Simulation summary

cerium(001)–ZrO2-terminated barium zirconate (001) interface
functional: r2SCAN+rVV10 with HSE06 band edges
E_c − E_F at the interface: 0.371 eV

Pt3Ir3GeSi2 (P-62m)
functional: HSE06
volume per atom: 14.4 Å^3/atom

SrAl4S7 (Pmn21)
functional: r2SCAN
band center of the strongest IR absorption: 421 cm⁻¹
maximum IR mode intensity: 764 km/mol
sum of IR intensities: 5365 km/mol
highest LO frequency of the IR-active modes: 552 cm⁻¹

SrMgB2O5 (P21/c), O_i defect
functional: r2SCAN with HSE06 band edges
remark: further charges may be stable
no. of unpaired electrons for defect charge 0: 0.00
no. of unpaired electrons for defect charge -1: 1
no. of unpaired electrons for defect charge -2: 0.00

Co4Ni7Ir (P-1)
functional: r2SCAN + SOC
magnetic polarization J (spin only): 1.17 T

Na2Lu2B2TeO10 (P21/c)
functional: r2SCAN
static ε_r: 9.6

mercury tungstate (HgWO4) (C2/c), calculated at 600 K
functional: r2SCAN
phonon thermal conductivity: 1.5 W/(m K)
isotopically pure κ_ph: 1.5 W/(m K)
lattice thermal conductivity κ_L for 100 nm grains: 1.4 W/(m K)
thermal diffusivity of the lattice: 0.55 mm²/s
isochoric volumetric heat capacity: 2.78 MJ/(m³ K)
C_v-weighted anharmonic phonon linewidth as % of frequency: 4.9

V4GaC2As (P-6m2)
functional: PET-OMAD-S (machine-learned potential)
wavenumber of the lowest-lying optical phonon at the Brillouin zone centre (negative if imaginary): 109.2 cm⁻¹

PbTiO3/K0.5Ag0.5NbO3 on SrTiO3(001)
functional: a dielectric-dependent hybrid + SOC
remark: this method failed a lab check: barrier for electrons
barrier height for electrons going from PbTiO3 to K0.5Ag0.5NbO3: -0.487 eV

NbWAu8 (P4/m)
functional: PBEsol+DMFT
max. long-lived d moment (PM state): 0.582 Bohr magnetons
highest instantaneous on-site magnetic moment of the d electrons: 1.862 Bohr magnetons
quasi-particle mass in units of the bare band mass: 1.170

Er2Al (Pnma)
functional: r2SCAN
elastic tensor component C44: 43.5 GPa
elastic tensor component C55: 25.4 GPa
elastic tensor component C66: 46.7 GPa

La2Ir3ZnSb4 (P-4m2)
functional: r2SCAN
average interband dielectric loss factor ε″ over the 800–2500 nm band: 23